Computed values

Q: What does r2SCAN+rVV10 give for Bi4In2S9 (space group P-3c1)?
A: The combined compliance S11 + S12 (0 K) is 11.4 1/TPa, the elastic compliance constant s13 at T = 0 K is -7.36 1/TPa and the elastic compliance constant s33 at T = 0 K is 20.6 1/TPa.

Q: What does r2SCAN give for Ru₃IrO₈ (space group Immm, #71)?
A: The elastic compliance constant s11 at T = 0 K is 2.28 1/TPa, the elastic compliance constant s22 at T = 0 K is 2.30 1/TPa, the elastic compliance constant s33 at T = 0 K is 2.25 1/TPa, the elastic compliance constant s12 at T = 0 K is -0.77 1/TPa, the elastic compliance constant s13 at T = 0 K is -0.77 1/TPa and the elastic compliance constant s23 at T = 0 K is 0.06 1/TPa.

Q: What does r2SCAN give for orthorhombic RhSi?
A: The elastic compliance constant s11 at T = 0 K is 2.87 1/TPa, the elastic compliance constant s33 at T = 0 K is 4.33 1/TPa and the elastic compliance constant s13 at T = 0 K is -0.58 1/TPa.